Pd₂Au (Immm) by r2SCAN => reflectance (450 nm) 58 %, reflectance (550 nm) 64 %, reflectance (633 nm) 67 %, reflectance (650 nm) 67 %
amorphous Ca₇Zr₂Mg alloy by r2SCAN (remark: a learned potential made the glass; the alloy has partly unmixed) => Kubo-Greenwood resistivity at 300 K 115 μΩ cm
BaSrAg2Te2F2 (P4mm), self-trapped hole by r2SCAN (remark: no self-trapped carrier was found) => trapping energy 0.00 eV
CoNi₁₂Rh₃ (P4/mmm) by r2SCAN => states at the Fermi level 1.04 per eV per atom